At the r2SCAN level, SrAu2In4 (space group Cmmm) shows a hyperbolic bandwidth of 0.00 eV and an average interband ε₂ between 800 and 2500 nm of 52.

At the r2SCAN+rVV10 level, Ba2Pd3SnSb4 (space group P-4m2) shows a partial DOS of Ba 5d states at EF per eV and Ba atom of 0.20, a partial DOS of Pd 4d states at EF per eV and Pd atom of 0.25, a partial DOS of Sn 5s states at EF per eV and Sn atom of 0.12, a partial DOS of Sn 5p states at EF per eV and Sn atom of 0.17, a partial DOS of Sb 5s states at EF per eV and Sb atom of 0.039 and a partial DOS of Sb 5p states at EF per eV and Sb atom of 0.39.

According to r2SCAN, La2PdZn2 (space group C2/m) has a 44 component of the elastic stiffness tensor in Voigt notation of 19.8 GPa, a 55 component of the elastic stiffness tensor in Voigt notation of 12.3 GPa, a 66 component of the elastic stiffness tensor in Voigt notation of 12.9 GPa, a 15 component of the elastic stiffness tensor in Voigt notation of -0.3 GPa, a 25 component of the elastic stiffness tensor in Voigt notation of 6.3 GPa and a 35 component of the elastic stiffness tensor in Voigt notation of -2.5 GPa.

At the r2SCAN+rVV10 level, a-In20Ge20Te60 (remark: a learned potential made the glass) shows a mass density of 5.65 g/cm3.

At the r2SCAN level, Ti4B4CN (space group R-3m) shows an atomic volume of 9 Å^3/atom.

At the PBEsol level, ordered Ga0.25Al0.75P0.75As0.25 (space group Pm) shows an atomic volume of 21 Å^3/atom.

At the r2SCAN level, CsK2SbF6 (space group R3) shows a mean Bader effective charge QB of Cs of 0.92 e, a mean Bader effective charge QB of K of 0.89 e, a mean Bader effective charge QB of Sb of 2.20 e and a mean Bader effective charge QB of F of -0.82 e.

At the LDA level, InAlMo2O8 (space group P-3m1) shows a calculated smallest valence-to-conduction band gap at the same k-point of 3.350 eV.

At the vdW-DF-C09 level, the neutral Se vacancy (6-fold site) in CaY6Se8 (space group Fm-3m) (relative to the pure elements, supercell of 60 atoms) (remark: doubtful: it includes the strain energy of another functional's geometry) shows an E_f of 4.2 eV.

At the HSE06 level, GaNb2VO8 (space group P2_12_12) shows a calculated minimum direct band gap of 2.57 eV.

At the r2SCAN level, WNi2Rh (space group Pmmn) shows an unscreened Drude plasma frequency ħω_p of 3.54 eV, a minimum Drude plasma frequency over polarization directions of 2.75 eV, an energy of the lowest-lying plasmon of 15.06 eV, a solar absorptance αs (opaque) of 37 %, a luminous transmittance T_lum for a 10 nm thin film of 9 % and a hyperbolic bandwidth of 0.00 eV.

According to r2SCAN, DyPtSi (space group Pnma) has a N(EF) including spin-orbit coupling of 0.42 per eV per atom.